Computed values

compound & space group & functional & result \\
\hline
lanthanum molybdenum nitride (LaMoN$_3$) & Pna2$_1$ & r2SCANh & unit cell volume 260.8 Å³; number of formula units Z 4 \\
Mn$_2$Mo$_3$GeN & Fd-3m & DFT-LDA & unit cell volume (112 atoms) 1315 Å³; volume per atom 11.74 Å³ \\
cerium nickel borocarbide & I4/mmm & DFT (PBEsol) & unit cell volume 130.6 Å³; number of atoms in the cell 12 \\
InAsSe & Pbam & r2SCAN+rVV10 & unit cell volume 647.5 Å³; number of formula units Z 8; volume per atom 26.98 Å³ \\